Calculated properties

| formula | symmetry | case | functional | mean isomer shift against Ir metal [mm/s] |
|---|---|---|---|---|
| ScIr7 | Fm-3m | iridium-193 Mössbauer spectra | r2SCAN | 0.27 |